Computed values

According to r2SCAN, Ni4Co2Sc (I4/mmm) has a volume scaling exponent of the magnetic moment of 0.74 and a K of 175 GPa.
At the r²SCAN+rVV10 with HSE06 band edges level, CuGaSe2(110) [I-42d] on MgTe2(110) [Pa-3] shows a valence-band offset (CuGaSe2 minus MgTe2) of -0.01 eV and a conduction-band offset (CuGaSe2 minus MgTe2) of -0.38 eV.